Calculated properties

BaMgTe2O7 (Ama2); HSE06; ε_inf 3.60; refr. index 1.90; Δn 0.179; reflectance R (hν < Eg) 0.096; electronic polarizability 17.3 Å³ per formula unit
trigonal Bi4SiSe7 (P-3m1, No. 164); r²SCAN and r²SCAN+rVV10 (remark: has imaginary modes); ε_inf 18.8; refr. index 4.33; Δn 1.012; reflectance R (hν < Eg) 0.390; electronic polarizability 67.5 Å³ per formula unit; max. polar LO freq. 248 cm^-1
hexagonal gadolinium indate; PBEsol; ε_inf 4.75; ε0 − ε∞ 9.46; refr. index 2.18; Δn 0.022; reflectance R (hν < Eg) 0.137; electronic polarizability 9.43 Å³ per formula unit
monoclinic Ca2V(HPO4)2(PO4)·H2O (C2/c, No. 15); HSE06; ε_inf 2.75; refr. index 1.66; Δn 0.040; reflectance R (hν < Eg) 0.062; electronic polarizability 21.4 Å³ per formula unit
hexagonal RbGe3TaO9 (P-6c2, No. 188); HSE06; ε_inf 2.89; refr. index 1.70; Δn 0.059; reflectance R (hν < Eg) 0.067; electronic polarizability 20.4 Å³ per formula unit
monoclinic TaGaCaO5 (C2/c, No. 15); r2SCAN; ε_inf 3.89; ε0 − ε∞ 26.5; refr. index 1.97; Δn 0.048; reflectance R (hν < Eg) 0.107; electronic polarizability 12.1 Å³ per formula unit
orthorhombic Hf3O3N2 (Cmc21, No. 36); r2SCAN; ε_inf 5.05; ε0 − ε∞ 11.2; refr. index 2.25; Δn 0.124; reflectance R (hν < Eg) 0.147; electronic polarizability 15.4 Å³ per formula unit
vacancy-ordered double perovskite rubidium hexachlorotellurate(IV); r²SCAN and r²SCAN+rVV10; ε_inf 3.32; ε0 − ε∞ 4.17; refr. index 1.82; Δn 0.000; reflectance R (hν < Eg) 0.085; electronic polarizability 27.2 Å³ per formula unit; vs experiment: refractive index = 1.867 (K2PtCl6 type, at 589 nm)
cubic Cu3B7O13Br; HSE06; ε_inf 3.43; refr. index 1.85; Δn 0.000; reflectance R (hν < Eg) 0.089; electronic polarizability 22.8 Å³ per formula unit
monoclinic WBa2F8 (C2/m, No. 12); r²SCAN+U and HSE06 (remark: has imaginary modes); ε_inf 2.18; refr. index 1.48; Δn 0.050; reflectance R (hν < Eg) 0.037; electronic polarizability 13.6 Å³ per formula unit; max. polar LO freq. 619 cm^-1
tetragonal KN3 (I4/mcm); PBEsol; ε_inf 2.60; vs experiment: electronic permittivity = 2.3
monoclinic RuBa3O6 (C2/m, No. 12); HSE06; ε_inf 5.03; refr. index 2.24; Δn 0.086; reflectance R (hν < Eg) 0.147; electronic polarizability 22.8 Å³ per formula unit
scheelite-type potassium tetraoxorhenate(VII); HSE06; ε_inf 2.59; refr. index 1.61; Δn 0.037; reflectance R (hν < Eg) 0.055; electronic polarizability 8.39 Å³ per formula unit; vs experiment: refractive index = 1.643 (tetragonal, at 589 nm)
tetragonal ZnLaPO (P4/nmm, No. 129); HSE06; ε_inf 7.67; refr. index 2.77; Δn 0.351; reflectance R (hν < Eg) 0.220; electronic polarizability 11.9 Å³ per formula unit
cubic MnCo2Se4 (Fd-3m, No. 227); r²SCAN and HSE06; ε_inf 11.7; ε0 − ε∞ 0.57; refr. index 3.43; Δn 0.000; reflectance R (hν < Eg) 0.300; electronic polarizability 24.6 Å³ per formula unit
rhombohedral hafnium vanadate (R-3, No. 148); r²SCAN+U; ε_inf 3.86
CdTi2O5 (Cmcm); r2SCAN; ε_inf 5.13; lowest optical phonon frequency at Γ 71 cm^-1; highest zone-centre phonon wavenumber with the longitudinal-optical (LO) correction 872 cm^-1; average polar-mode frequency ⟨ω⟩ 206 cm^-1; lowest principal static relative permittivity 20.4
rhombohedral NbLi7O6 (R3, No. 146); r2SCAN; ε_inf 3.39; ε0 − ε∞ 10.2; refr. index 1.84; Δn 0.047; reflectance R (hν < Eg) 0.088; electronic polarizability 13.6 Å³ per formula unit
Pb2(C2O4)Cl2 (C2/m); r2SCAN; ε_inf 4.23; ε0 − ε∞ 27.3; refr. index 2.06; Δn 0.159; reflectance R (hν < Eg) 0.119; electronic polarizability 20.4 Å³ per formula unit
La2SiO4(CN2) (P21/c); HSE06; ε_inf 3.69; refr. index 1.92; Δn 0.146; reflectance R (hν < Eg) 0.100; electronic polarizability 15.2 Å³ per formula unit
rhombohedral Ni7Te6O18Cl2 (R-3, No. 148); r²SCAN+U and HSE06; ε_inf 3.85; ε0 − ε∞ 3.91; refr. index 1.96; Δn 0.052; reflectance R (hν < Eg) 0.106; electronic polarizability 56.8 Å³ per formula unit
Y2Si3O3N4 (P-421m); HSE06; ε_inf 4.01; refr. index 2.00; Δn 0.005; reflectance R (hν < Eg) 0.112; electronic polarizability 16.9 Å³ per formula unit
rhombohedral gadolinium ferroborate (R32, No. 155); HSE06; ε_inf 3.87; refr. index 1.97; Δn 0.081; reflectance R (hν < Eg) 0.106; electronic polarizability 23.5 Å³ per formula unit
CsCl-type barium monotelluride; r²SCAN and r²SCAN+rVV10; ε_inf 7.12; ε0 − ε∞ 15.7; refr. index 2.67; Δn 0.000; reflectance R (hν < Eg) 0.207; electronic polarizability 12.0 Å³ per formula unit; vs experiment: BaTe (cubic, Fm-3m): refractive index = 2.44 (at 589 nm, 298 K); BaTe (rock-salt, Fm-3m): electronic permittivity = 5.66
LaZrF7 (P21); r2SCAN; ε_inf 2.21; ε0 − ε∞ 5.87; refr. index 1.49; Δn 0.009; reflectance R (hν < Eg) 0.038; electronic polarizability 10.8 Å³ per formula unit
orthorhombic ZrCr2O8 (Pmn21, No. 31); HSE06; ε_inf 3.45; refr. index 1.86; Δn 0.107; reflectance R (hν < Eg) 0.090; electronic polarizability 20.5 Å³ per formula unit
monoclinic YKGeS4 (P21, No. 4); r²SCAN and r²SCAN+rVV10; ε_inf 4.54; ε0 − ε∞ 4.84; refr. index 2.13; Δn 0.291; reflectance R (hν < Eg) 0.130; electronic polarizability 22.5 Å³ per formula unit
hexagonal rubidium hexafluorotitanate(IV) (P63mc, No. 186); HSE06; ε_inf 2.14; refr. index 1.46; Δn 0.014; reflectance R (hν < Eg) 0.035; electronic polarizability 9.83 Å³ per formula unit
triclinic Y2SrSi3O10 (P-1, No. 2); HSE06; ε_inf 2.94; refr. index 1.71; Δn 0.022; reflectance R (hν < Eg) 0.069; electronic polarizability 19.3 Å³ per formula unit
monoclinic copper(II) uranate (P21/c, No. 14); HSE06; ε_inf 4.66; refr. index 2.16; Δn 0.077; reflectance R (hν < Eg) 0.135; electronic polarizability 10.3 Å³ per formula unit
monoclinic BaPdS2O8 (C2/m, No. 12); HSE06; ε_inf 2.69; refr. index 1.64; Δn 0.217; reflectance R (hν < Eg) 0.059; electronic polarizability 16.2 Å³ per formula unit
tetragonal CrAlNiO4 (P4122, No. 91); r²SCAN+U and HSE06; ε_inf 3.98; ε0 − ε∞ 4.49; refr. index 1.99; Δn 0.003; reflectance R (hν < Eg) 0.110; electronic polarizability 8.10 Å³ per formula unit